crystal & symmetry & system & functional & antisite pair formation energy (nearby sites) [eV] \\
\hline
orthorhombic aluminium molybdate & - & Al–Mo antisite pair, charge: 0 & r2SCAN & 4.66 \\
HfNi5 & F-43m & Hf and Ni on each other's sites, charge: 0 & r2SCAN & 2.02 \\
GdOBr (gadolinium oxide bromide) & P4/nmm & Br–O antisite pair, charge: 0 & r²SCAN+rVV10 & 6.40 \\
Ag$_{2}$HgSiSe$_{4}$ & I$\bar{4}$2m & Ag–Hg antisite pair, charge: 0 & r²SCAN+rVV10 & 0.12 \\